KH2PO4 (potassium dihydrogen phosphate) (P-1, no. 2) | r2SCAN | nearest-neighbour H–O distance: 1.00 Å | nearest-neighbour P–O distance: 1.50 Å | nearest-neighbour K–O distance: 2.67 Å